At the r2SCAN+U+rVV10 level, NaSn2VBr8 (sodium tin vanadium bromide) (space group P2/m) shows a volume of the unit cell (Z = 1) of 366.7 Å³.
At the DFT-r2SCAN level, Sr2EuBiO6 (space group P21/c) shows a unit cell volume of 304.6 Å³, a number of atoms in the cell of 20 and a volume per atom of 15.23 Å³.
According to DFT-r2SCAN, CsRhS2 (cesium rhodium sulfide) (space group R-3m) has a volume of the unit cell (hexagonal axes) of 270.1 Å³, a number of formula units Z of 3 and a volume per atom of 22.50 Å³.
At the SOGGA level, CdHg4Se3Te2 (space group Imm2) shows a cell volume of 613.7 Å³ and a number of atoms in the cell of 20.
According to DFT-r2SCAN, Y6Bi17NbO36 (yttrium bismuth niobium oxide) (space group P1) has a conventional cell volume of 1015 Å³, a number of formula units Z of 1 and a volume per atom of 16.92 Å³.
According to DFT-r2SCAN, intermetallic LiAl3 (space group P63/mmc) has a cell volume of 128.1 Å³, a number of atoms in the cell of 8 and a volume per atom of 16.01 Å³.
At the DFT-r2SCAN level, PdNi3SiGe3 (space group Pm) shows a unit cell volume of 109.5 Å³, a number of atoms in the cell of 8 and a volume per atom of 13.68 Å³.
At the DFT-PBE level, platinum(II) sulfide (space group P42/mmc) shows a unit cell volume (4 atoms) of 76.10 Å³ and a volume per atom of 19.02 Å³.